With r2SCAN, we obtain for MgCuGa₂ [R3m] a cell volume V (hexagonal axes, Z = 3) of 203.9 Å³ and a volume per atom of 16.99 Å³.
Calculations on TiMo₃Si₂ [Fmm2] with HSE06 yield a cell volume V (24 atoms) of 345.6 Å³.
Calculations on CoPd₅ [P6̄2m] with HSEsol yield a cell volume V (Z = 1) of 84.88 Å³.
With PET-MAD-S 1.6 (machine-learned potential), we obtain for CsTcF₆ [R3̄m] a cell volume V (hexagonal axes, Z = 3) of 432.4 Å³ and a volume per atom of 18.02 Å³.
Calculations on Ca₆ScCr(BO₃)₆ [R3̄] with HSE06 yield a cell volume V (hexagonal axes) of 1055 Å³ and a number of atoms in the cell of 96.
With r2SCAN, we obtain for AgTlTe [P4/nmm] a cell volume V (Z = 2) of 178.4 Å³.
Calculations on C₂₈H₂₂N₂Nd₂O₁₈ [P1̄] with r2SCAN+rVV10 yield a cell volume V of 705.6 Å³ and a number of formula units Z of 1.
With PBE, we obtain for Cs2LiLaI6 [Fm-3m] a cell volume V of 1872 Å³ and a number of atoms in the cell of 40.